PBE+D3(BJ) gives GaAuBa₂Cl₈ (space group P4mm) a volume of the conventional unit cell of 325.1 Å³ and a number of atoms in the cell of 12.

HSE06 gives YGe3 (space group Cmcm) a unit cell volume (16 atoms) of 328.5 Å³.